Computed values

tetragonal silver mercury iodide(102), I-terminated, with Ag2HgI2 beneath, from the bulk band edges | r²SCAN+rVV10 | E_vac − E_VBM: 6.16 eV
CsOH·2H2O(110) [Pca2_1, #29], terminated by 2 H (out of OH2), with OH3 (out of O2H4), a half layer of H, OH (out of O2H4), O (out of OH2) and OH beneath, from the bulk band edges | r²SCAN | E_vac − E_VBM: 5.69 eV
GeBi2S2Te2 [R3m, #160], 2D sheet, thickness 1 layer | rVV10 (remark: doubtful) | E_vac − E_VBM: 4.84 eV
PrSiP3(010) [Pna2_1, #33], P-terminated, with Si2P beneath, from the bulk band edges | r²SCAN (remark: 4f levels left out) | E_vac − E_VBM: 5.57 eV
BaSrAs2 [P-62m], (11-20) surface, ending in Sr over 2 Sr, from the bulk band edges | r²SCAN+rVV10 | E_vac − E_VBM: 2.21 eV
NaBeP(101) [P4/nmm, #129], 13.0 Å slab | r²SCAN | E_vac − E_VBM: 4.55 eV
BaMn2F6(10-10) [P-31m, #162], terminated by a half layer of BaF2, with Mn beneath, from the bulk band edges | HSE | E_vac − E_VBM: 6.32 eV
Rb6Sn2O7 [P21], (101) surface | r²SCAN | E_vac − E_VBM: 3.90 eV
barium nickel vanadate (BaNi2V2O8) [R-3, #148], (01-15)-oriented surface, O-terminated, with 2 O beneath, from the bulk band edges | r²SCAN+U | E_vac − E_VBM: 7.37 eV
Y3NTe3(11-1) [P2_1/c, #14] | r²SCAN+rVV10 | E_vac − E_VBM: 5.14 eV
Sr3CaSn4O12(010) [Pm, #6], terminated by 2 O, with 2 Sn beneath, from the bulk band edges | r²SCAN | E_vac − E_VBM: 6.37 eV
AgPdRhO4(001) [Imma, #74], terminated by a half layer of Ag, with 2 O beneath, from the bulk band edges | r²SCAN | E_vac − E_VBM: 4.76 eV
Ca2NiWO6 [P21/c], (10-1) surface, ending in O over O, from the bulk band edges | HSE | E_vac − E_VBM: 7.50 eV
MgBe2N2 [P-3m1], (01-11) surface | r²SCAN | E_vac − E_VBM: 4.10 eV
InGeSe3(10-12) [P-31m, #162], Se-terminated, with Se, InGe, Se and Se beneath, from the bulk band edges | HSE | E_vac − E_VBM: 6.21 eV
CaP [P-62m], (10-11) surface, ending in half a plane of Ca over CaP, from the bulk band edges | r²SCAN | E_vac − E_VBM: 2.74 eV
sodium zinc orthosilicate (Na2ZnSiO4) [Pc, #7], (010)-oriented surface | r²SCAN | E_vac − E_VBM: 5.42 eV
PtSiS(100) [P2_13, #198] | r²SCAN+rVV10 | E_vac − E_VBM: 5.69 eV
BaGeP2 [I-42d], (110) surface, 10.2 Å film | HISS | E_vac − E_VBM: 4.67 eV
Sr2InNbO6(10-1) [P2_1/c, #14], O-terminated, with O and O beneath, from the bulk band edges | r²SCAN | E_vac − E_VBM: 6.64 eV
cesium dithionate (Cs2S2O6) [P6_3mc, #186], (10-10)-oriented surface, terminated by a half layer of Cs, with O beneath, from the bulk band edges | r²SCAN | E_vac − E_VBM: 5.91 eV
SnSiGe2(110) [Imm2, #44], 11.8 Å layer with hydrogen surface passivation | LAK | E_vac − E_VBM: 4.66 eV
Sr2RhO5(001) [P2_12_12_1, #19] | r²SCAN | E_vac − E_VBM: 4.37 eV
ferrous oxide (FeO) [C2/c, #15], (11-1)-oriented surface, O-terminated, with 2 Fe beneath, from the bulk band edges | r²SCAN+U | E_vac − E_VBM: 5.81 eV
Ti3TaO8(001) [P2, #3], terminated by 2 O, with Ta beneath, from the bulk band edges | HSE | E_vac − E_VBM: 4.16 eV
thallium gallium telluride (TlGaTe2) [I4/mcm, #140], (110)-oriented surface | r²SCAN | E_vac − E_VBM: 4.60 eV
BaNb8O14 [Pbam], (100) surface, ending in 3 O over O, from the bulk band edges | HSE | E_vac − E_VBM: 6.08 eV
K2CdSb(SH)S3(010) [P-1, #2], K-terminated, with K and S beneath, from the bulk band edges | HSE | E_vac − E_VBM: 4.90 eV
Ca4Ru2O9(100) [P2_1/c, #14], terminated by a half layer of Ca, with O and Ca beneath, from the bulk band edges | HSE | E_vac − E_VBM: 3.81 eV
Sr6ZrO8(210) [Fm-3m, #225], O-terminated, with Sr2ZrO2 beneath, from the bulk band edges | HSE | E_vac − E_VBM: 5.54 eV
Na2Li2B2O5 [Cmcm], (100) surface, ending in Na2Li2B2O5 over Na2Li2B2O5, from the bulk band edges | HSE | E_vac − E_VBM: 6.69 eV
SnGe2Se2Te [Cmc21], (100) surface, 8.7 Å film | r²SCAN | E_vac − E_VBM: 4.78 eV